In2Zn2S5 (space group R3m) | r²SCAN | cell volume (hexagonal axes, 27 atoms) 597.8 Å³
CuLaSrSe3 (space group Pnma) | r²SCAN+rVV10 | cell volume (Z = 4) 597.6 Å³ | volume per atom 24.90 Å³
SnCdAsSb (space group I212121) | GGA-PBEsol | cell volume (16 atoms) 495.8 Å³
ZnNi6 (space group R-3) | r²SCAN | cell volume (hexagonal axes, 21 atoms) 226.6 Å³
SnSi2O6 (space group C222) | GGA-PBEsol | cell volume (18 atoms) 291.7 Å³ | volume per atom 16.21 Å³
Se5S3 (space group P1) | LDA (remark: doubtful: it relaxed to a cell whose proportions differ from the given one's by over 8%) | cell volume 195.1 Å³ | number of atoms in the cell 8 | volume per atom 24.39 Å³
GeTiO3 (space group R-3) | GGA-PBEsol | cell volume (hexagonal axes, Z = 6) 420.2 Å³
PdTiZrSi3 (space group Amm2) | PET-OMat-S (machine-learned potential) | cell volume 192.5 Å³ | number of formula units Z 2